[HSE06 hybrid DFT] monoclinic CaPm₃Mn₄O₁₂ [Pm, #6] (remark: 4f levels left out): calculated band gap in one spin channel = 4.98 eV
[HSE06 hybrid DFT] Ag4CuCl8 [C2/m]: calculated band gap in one spin channel = 1.41 eV
[HSE06 hybrid DFT] orthorhombic YPa₂O₆ [Immm, #71]: calculated band gap in one spin channel = 5.27 eV
[HSE06 hybrid DFT] rhombohedral Co₃FeS₈ [R3̄, #148]: calculated band gap in one spin channel = 2.89 eV
[HSE06 hybrid DFT] monoclinic NaPb₂MnBr₈ [P2/m, #10]: calculated band gap in one spin channel = 3.85 eV
[HSE06 hybrid DFT] triclinic Ba₅La₃Ga₄O₁₆ [P1, #1]: calculated band gap in one spin channel = 5.65 eV
[HSE06 hybrid DFT] monoclinic BaMn₃O₆ [C2/m, #12]: calculated band gap in one spin channel = 3.33 eV
[HSE06 hybrid DFT] trigonal Ba₃Fe₂NbO₉ [P3̄m1, #164]: calculated band gap in one spin channel = 2.58 eV
[HSE06 hybrid DFT] monoclinic BaLaCoO₄ [Cm, #8]: calculated band gap in one spin channel = 3.00 eV
[HSE06 hybrid DFT] tetragonal Eu₂H₅ [I4₁/amd, #141]: calculated band gap in one spin channel = 2.06 eV
[HSE06 hybrid DFT] tetragonal RbEu₄F₁₀ [I4/mmm, #139]: calculated band gap in one spin channel = 8.23 eV
[HSE06 hybrid DFT] rhombohedral ScP₂Se₆ [R3, #146]: calculated band gap in one spin channel = 2.63 eV
[HSE06 hybrid DFT] monoclinic AgMn₄O₈ [C2/m, #12]: calculated band gap in one spin channel = 3.41 eV
[HSE06 hybrid DFT] rhombohedral Rb₂ScTe₃O₁₂ [R3̄m, #166]: calculated band gap in one spin channel = 3.84 eV
[HSE06 hybrid DFT] SrCo2SbF8 [P-1]: calculated band gap in one spin channel = 4.56 eV
[HSE06 hybrid DFT] monoclinic Ni₂P₅O₁₅ [P2/c, #13]: calculated band gap in one spin channel = 7.55 eV
[HSE06 hybrid DFT] NiPS [P21/c]: calculated band gap in one spin channel = 1.57 eV
[HSE06 hybrid DFT] triclinic Na₂AgMnBr₆ [P1, #1]: calculated band gap in one spin channel = 4.49 eV
[HSE06 hybrid DFT] PrNiO3 [R-3c] (remark: 4f levels left out): calculated band gap in one spin channel = 3.86 eV
[HSE06 hybrid DFT] monoclinic NaZnBe₂F₈ [C2/m, #12]: calculated band gap in one spin channel = 9.59 eV
[HSE06 hybrid DFT] tetragonal RbMnCoAs₂ [I4̄m2, #119]: calculated band gap in one spin channel = 1.78 eV
[HSE06 hybrid DFT] orthorhombic MnIrO₄ [Cmmm, #65]: calculated band gap in one spin channel = 2.53 eV